First-principles data

Task: estimate the rVV10 result for NbWMo2Te8 (P-6m2).
Answer: unit-cell volume 323.4 Å³ and number of atoms in the cell 12

Q: What does Stillinger-Weber (force field) give for Cd1 Hg3 Se5 Zn1 (Imm2)?
A: The unit cell volume is 537.7 Å³ and the number of formula units Z is 2.

Task: estimate the r2SCAN+rVV10 result for As1 La1 Te1 (P21/m).
Answer: volume of the unit cell 349.2 Å³, number of formula units Z 4 and volume per atom 29.10 Å³

Q: What does DFT (r2SCAN) give for NbV2Ru (P4/mmm)?
A: The volume of the unit cell is 57.24 Å³, the number of formula units Z is 1 and the volume per atom is 14.31 Å³.

Q: What does DFT (LDA) give for Br1 Cl5 Rb2 Sn2 (Cmmm)?
A: The unit cell volume is 654.0 Å³, the number of formula units Z is 2 and the volume per atom is 32.70 Å³.

Task: estimate the MACE-MPA-0 (machine-learned potential) result for Cu3 Pb1 (P-6m2).
Answer: volume of the unit cell (4 atoms) 73.40 Å³ and volume per atom 18.35 Å³

Task: estimate the DFT-PBEsol result for Mo1 O6 Te1 (P4/mbm).
Answer: conventional cell volume (Z = 2) 208.2 Å³ and volume per atom 13.01 Å³

Task: estimate the EAM (force field) result for Mo1 W6 (P-1).
Answer: unit cell volume 111.0 Å³, number of atoms in the cell 7 and volume per atom 15.86 Å³

Task: estimate the MS-B86bl result for Ca1 I4 K2 (I4/mmm).
Answer: unit cell volume 726.6 Å³, number of formula units Z 2 and volume per atom 51.90 Å³

Task: estimate the DFT-PBE result for NaSc2AuO4 (C2/m).
Answer: unit cell volume 229.5 Å³ and number of formula units Z 2

Task: estimate the DFT-PBEsol result for ZrRhAs (F-43m).
Answer: unit-cell volume 220.2 Å³ and number of atoms in the cell 12

Task: estimate the DFT (r2SCAN) result for Ge1 Li2 S4 Sn1 (Cm).
Answer: volume of the conventional unit cell 345.3 Å³ and number of formula units Z 2

Q: What does DFT-PBEsol give for Co1 La3 (Pnma)?
A: The unit-cell volume is 440.6 Å³, the number of formula units Z is 4 and the volume per atom is 27.54 Å³.

Q: What does DFT (r2SCAN) give for SrAg3GaSe4 (P-42m)?
A: The unit-cell volume is 426.8 Å³ and the number of atoms in the cell is 18.

Q: What does PET-OMat-S+D3(BJ) (machine-learned potential) give for Ga1 In1 Te2 (P-3m1)?
A: The unit cell volume is 260.3 Å³ and the number of formula units Z is 2.

Task: estimate the DFT-PBE result for Al1 As1 In2 P2 (P3m1).
Answer: unit cell volume (Z = 1) 152.5 Å³

Q: What does SCAN give for Al1 Ga3 In2 N6 (Cm)?
A: The volume of the conventional unit cell (Z = 2) is 300.1 Å³.

Task: estimate the DFT-PBE result for TaCl4 (tantalum(IV) chloride) (Immm).
Answer: unit cell volume (20 atoms) 631.6 Å³ and volume per atom 31.58 Å³

Q: What does r2SCAN+rVV10 give for Li2ZnGeO4 (lithium zinc orthogermanate) (I-4)?
A: The cell volume V (16 atoms) is 170.4 Å³.

Q: What does r2SCAN+SOC give for Al1 Mg1 Pb2 Y1 (P3m1)?
A: The volume of the conventional unit cell (5 atoms) is 135.1 Å³ and the volume per atom is 27.02 Å³.

Task: estimate the SevenNet-0 (machine-learned potential) result for Ba1 Ge1 Si1 (P213).
Answer: unit-cell volume 331.6 Å³ and number of atoms in the cell 12

Task: estimate the HSE12s result for Ag2 Ge1 Hg1 S3 Se1 (Cm).
Answer: unit cell volume (16 atoms) 386.1 Å³ and volume per atom 24.13 Å³

Task: estimate the DFT (r2SCAN) result for S2 Se1 Sn4 Te1 (I-4m2).
Answer: unit cell volume (16 atoms) 437.3 Å³

Q: What does GFN1-xTB (tight binding) give for B2 N1 P1 (P-3m1)?
A: The unit-cell volume (8 atoms) is 82.25 Å³.

Task: estimate the MACE-MPA-0 (machine-learned potential) result for Al1 Co1 Cr2 (F-43m).
Answer: volume of the unit cell (Z = 4) 190.4 Å³

Task: estimate the DFT (r2SCAN) result for Sr2Pd4InSi3 (P-4m2).
Answer: volume of the conventional unit cell 195.7 Å³ and number of atoms in the cell 10

Q: What does SevenNet-0 (machine-learned potential) give for Ge1 Mg2 N4 Si1 (Pc)?
A: The cell volume V is 182.9 Å³ and the number of formula units Z is 2.

Q: What does DFT (r2SCAN) give for RbNbB2O6 (Pc)?
A: The unit cell volume (Z = 4) is 555.6 Å³.

Task: estimate the r2SCANh result for O32 Pb16 Sn1 Ti7 (Cm).
Answer: cell volume V (Z = 2) 2005 Å³ and volume per atom 17.90 Å³

Q: What does GFN1-xTB (tight binding) give for InGa6As7 (R3m)?
A: The unit cell volume (hexagonal axes, 42 atoms) is 1015 Å³.

Q: What does DFT (LDA) give for Zr2CN (P4/mmm)?
A: The unit cell volume (Z = 1) is 48.15 Å³.

Q: What does DFT-PBEsol give for C4 Ge4 Nb3 Si5 (Pm)?
A: The cell volume V (16 atoms) is 219.4 Å³ and the volume per atom is 13.71 Å³.